DFT results

Within DFT (r2SCAN), ScHf3Zr3 in P63/m is found to have a resistivity–mean free path product along the worst axis of 24.4 ×10⁻¹⁶ Ω m².
Within DFT (r2SCAN), La6In5Ga in Cmmm is found to have a resistivity–mean free path product along the worst axis of 34.2 ×10⁻¹⁶ Ω m².
Within DFT (r2SCAN), Ag4MgY5 in No. 123 is found to have a resistivity–mean free path product along the worst axis of 16.9 ×10⁻¹⁶ Ω m².
Ag3TeS3 in No. 11 was studied in DFT (r2SCAN), where its resistivity–mean free path product along the worst axis equals 402 ×10⁻¹⁶ Ω m².
ordered Mg0.5Zn0.5Ag in No. 123 was studied in DFT (r2SCAN), where its resistivity–mean free path product along the worst axis equals 9.35 ×10⁻¹⁶ Ω m².
Within DFT (r2SCAN), RuTa3B7 in No. 63 is found to have a resistivity–mean free path product along the worst axis of 20.6 ×10⁻¹⁶ Ω m².
AuScY in No. 62 was studied in DFT (r2SCAN), where its resistivity–mean free path product along the worst axis equals 45.3 ×10⁻¹⁶ Ω m².
Within DFT (r2SCAN), Sr2PdAuGa4 in Amm2 is found to have a resistivity–mean free path product along the worst axis of 21.5 ×10⁻¹⁶ Ω m².